At the r²SCAN level, the 119Sn Mössbauer effect in Sn3P4O14 (P2_1/c, #14) shows an average Mössbauer isomer shift (IS) referenced to CaSnO3 or SnO2 of 2.42 mm/s.
According to r²SCAN, a Nb2Fe2YCa2NaO12(100) slab (Cc, #9) has an E_surf of 1.20 J/m^2.
At the HSE level, ZrSi2 (P6_422, #181) shows a calculated bandgap of 0.00 eV. As measured, ZrSi2 (phase not stated) has a band gap of 0 eV (metallic, no gap).
At the r2SCAN+U level, Fe4OF7 (P21) shows a formation enthalpy of -2.40 eV/atom.
According to r2SCAN + spin-orbit coupling, Ga2Te5 (Cc) (remark: The undoped crystal's own electrons and holes change the coefficient by 10 μV/K or more up to 10¹⁹ per cm³ at 900 K, and the second set's often at heavier doping and lower temperature too. Those values hang on the gap, and on giving electrons and holes the same relaxation time. r2SCAN usually makes a gap too narrow. HSE06 gives these bands a gap of 1.11 eV) has an intrinsic conductivity per unit relaxation time (σ/τ) at T = 600 K of 0.0026 ×10¹⁸ per Ω m s and an intrinsic conductivity per unit relaxation time (σ/τ) at T = 900 K of 0.076 ×10¹⁸ per Ω m s.
At the r2SCAN+rVV10 level, BaTe3 (P-42_1m, #113) shows an electron density-of-states effective mass of 0.82 mₑ, a conduction-band effective DOS at room temperature of 1.9e+19 cm^-3, an energy of the next conduction band above the lowest one of 0.35 eV, an effective mass of holes of 1.3 mₑ, an effective hole mass for density of states calculations of 5.5 mₑ and a 300 K effective density of valence-band states N_V of 3.2e+20 cm^-3.
At the HSE06 + spin-orbit coupling level, AgInSe2 (Pna21) shows an intrinsic carrier conc. (T = 600 K) of 8.8e+14 cm^-3 and an intrinsic carrier conc. (T = 900 K) of 4.6e+16 cm^-3.
At the r²SCAN level, MoTaNb2 (Cmm2, #35) shows an electron-phonon mass enhancement parameter λ of 0.677 and an electronic MFP λ_e (T = 300 K) of 4.930 nm.